First-principles data

compound  symmetry  functional  result
tetragonal BaZn$_{2}$Sn$_{2}$  P4/nmm  r²SCAN  plasma frequency 4.7 eV; rms Fermi velocity √⟨v_F²⟩ 0.96 ×10⁶ m/s; ħω_ln 8.6 meV; α²F(ω)/ω-weighted RMS phonon energy 12 meV; λ⟨ω²⟩ 49 meV²; median phonon energy weighted by α²F(ω)/ω 9.0 meV
orthorhombic CaZn  Cmcm  r²SCAN  plasma frequency along the a axis 5.1 eV; plasma energy ħω_p in the b direction 3.8 eV; c-axis plasma frequency 6.3 eV
tetragonal CaIrSi$_{3}$  I4mm  r²SCAN  plasma frequency 4.5 eV; rms Fermi velocity √⟨v_F²⟩ 0.60 ×10⁶ m/s; ħω_ln 20 meV; α²F(ω)/ω-weighted RMS phonon energy 26 meV; λ⟨ω²⟩ 410 meV²; median phonon energy weighted by α²F(ω)/ω 20 meV
tetragonal SrRu$_{2}$As$_{2}$  I4/mmm  r²SCAN  plasma frequency 3.4 eV; rms Fermi velocity √⟨v_F²⟩ 0.53 ×10⁶ m/s; ħω_ln 12 meV; α²F(ω)/ω-weighted RMS phonon energy 16 meV; λ⟨ω²⟩ 93 meV²; median phonon energy weighted by α²F(ω)/ω 9.4 meV
tetragonal zirconium silicon telluride  P4/nmm  PBEsol + spin-orbit coupling  plasma frequency along the a axis 2.1 eV; c-axis plasma frequency 1.0 eV
L10 PtZn  -  PBEsol + spin-orbit coupling  plasma frequency 7.1 eV; rms Fermi velocity √⟨v_F²⟩ 1.10 ×10⁶ m/s; D(E$_{F}$) including both spins 0.22 per eV per atom; dimensionless electron–phonon coupling (EPC) strength λ 0.15; transport e-ph coupling strength (λ$_{tr}$) 0.16; energy below which phonons contribute 50% of the transport coupling constant λ$_{tr}$ 12 meV
orthorhombic YScPd  Pnma  r²SCAN  plasma frequency along the a axis 1.8 eV; plasma energy ħω_p in the b direction 2.7 eV; c-axis plasma frequency 2.0 eV
HoIr2  Fd-3m  r²SCAN  plasma frequency 2.5 eV; rms Fermi velocity √⟨v_F²⟩ 0.29 ×10⁶ m/s; D(E$_{F}$) including both spins 0.52 per eV per atom; dimensionless electron–phonon coupling (EPC) strength λ 0.36; transport e-ph coupling strength (λ$_{tr}$) 0.43; energy below which phonons contribute 50% of the transport coupling constant λ$_{tr}$ 11 meV
tetragonal MgPdPt$_{4}$Sb  P4/mmm  PBEsol + spin-orbit coupling  plasma frequency 4.2 eV; rms Fermi velocity √⟨v_F²⟩ 0.54 ×10⁶ m/s; D(E$_{F}$) including both spins 0.38 per eV per atom; dimensionless electron–phonon coupling (EPC) strength λ 0.21; transport e-ph coupling strength (λ$_{tr}$) 0.22; energy below which phonons contribute 50% of the transport coupling constant λ$_{tr}$ 11 meV
Sc4GeSe3  I4/mmm  r²SCAN  plasma frequency 4.2 eV; rms Fermi velocity √⟨v_F²⟩ 0.58 ×10⁶ m/s; ħω_ln 20 meV; α²F(ω)/ω-weighted RMS phonon energy 22 meV; λ⟨ω²⟩ 150 meV²; median phonon energy weighted by α²F(ω)/ω 22 meV
CaPd4Si2  P42/mnm  r²SCAN  plasma frequency along the a axis 4.1 eV; c-axis plasma frequency 5.3 eV
cubic Co$_{3}$Al$_{3}$Si$_{4}$  Im$\bar{3}$m  r²SCAN  plasma frequency 3.4 eV; rms Fermi velocity √⟨v_F²⟩ 0.49 ×10⁶ m/s; ħω_ln 23 meV; α²F(ω)/ω-weighted RMS phonon energy 30 meV; λ⟨ω²⟩ 290 meV²; median phonon energy weighted by α²F(ω)/ω 27 meV
Hf3N  P6322  r²SCAN  plasma frequency along the a axis 1.4 eV; c-axis plasma frequency 3.0 eV